Crystal  Space group  System  Functional  Result
HfZrN2Se  P-6m2  -  r²SCAN  Debye mean of the sound speeds 3.40 km/s; highest sound speed in any direction 5.75 km/s; lowest sound speed in any direction 2.82 km/s; acoustic impedance of a polycrystal 47.0 MRayl; least lattice thermal conductivity at 300 K by Cahill's model 0.94 W/(m K)
O4PbPt2  #62  -  r²SCAN  formation energy -0.74 eV/atom
Zn2As3Br  Cc  -  HSE  formation energy -0.35 eV/atom
F6NaV2  #125  -  r²SCAN  calculated band gap 0.13 eV
Br9Cs3Ti2  #194  -  HSE  mean altermagnetic splitting in HSE06 0.000 eV
ordered Ge0.625Si0.375  #156  Si-site P (P_Si) (site 3 of 3), 1 out of 12  GGA-PBE  lattice constant a 3.995 Å; lattice constant c 13.04 Å; mean distance from the doped site to its 4 nearest neighbours 2.455 Å; change in volume per atom 0.173 %
Hf2Li  #139  -  r²SCAN  bulk modulus 48 GPa
InSbSe3  #160  -  LDA  hole mass (harmonic mean over directions) 0.346 m_e
ordered Mg0.5Zn0.5  #221  -  r²SCAN  net magnetic moment 0.00 μB/atom
half-Heusler LiMgSb  -  -  GGA-PBE  density 3.44 g/cm³; cohesive energy 2.51 eV/atom
brannerite-type cadmium metavanadate  #12  -  mBJ  calculated excess of the least direct gap over the band gap in mBJ 0.06 eV
Sr2CoRuO6  C2/m  -  r²SCAN  formation energy -2.08 eV/atom
AlB2N2P  #119  (001) plane strained biaxially by +2.4%  GW (G₀W₀@PBE)  calculated band gap 2.07 eV
Si center in Al43Ga5N48  -  -  HSE (32% exact exchange)  energy over the unstrained binaries 4 meV per cation
K4Mo3Nb2O16  #42  -  r²SCAN  volume 13.0 Å³/atom
B2NP  #160  (11-20) slab, 7.3-Å-thick slab  GGA-PBE  surface energy 0.49 J/m2